DFT results

Compound; Symmetry; Theory; Remark; Result
InAuMg; F-43m; r²SCAN; -; "unit cell volume (12 atoms) 268.6 Å³; volume per atom 22.38 Å³"
TiSi3O8; Pmmm; rigid-ion Morse (force field); -; "unit cell volume 106.3 Å³; number of formula units Z 1"
UAsTe; I4/mmm; r²SCAN+rVV10; -; unit cell volume (12 atoms) 305.3 Å³
Pd2ZrMg; I-4m2; MACE-MPA-0 (machine-learned potential); -; "unit cell volume 569.7 Å³; number of formula units Z 8"
Zn6AuPdIr4; I4/mmm; HSEsol; -; unit cell volume (24 atoms) 326.4 Å³
Hf5N4; I4/m; GGA-PBEsol; -; "unit cell volume 226.1 Å³; number of atoms in the cell 18; volume per atom 12.56 Å³"
Sc2AsSb; P4/mmm; GGA-PBEsol; -; "unit cell volume 88.82 Å³; number of formula units Z 1"
Ag2Ba2AsSb; P-6m2; r²SCAN+D3(BJ)-ATM; -; "unit cell volume 176.1 Å³; number of formula units Z 1"
L12 PtPd3; Pm-3m; PET-OMAD-S (machine-learned potential); -; "unit cell volume 58.44 Å³; number of atoms in the cell 4"
Pd4Cr; I4/m; PET-OMat-S (machine-learned potential); not the ground state; unit cell volume (Z = 2) 150.3 Å³
InZnY; P6_3/mmc; GGA-PBEsol; -; "unit cell volume (6 atoms) 131.0 Å³; volume per atom 21.84 Å³"
Mn2LaGeSi; I4mm; PET-OMat-S (machine-learned potential); -; "unit cell volume 176.1 Å³; number of formula units Z 2; volume per atom 17.61 Å³"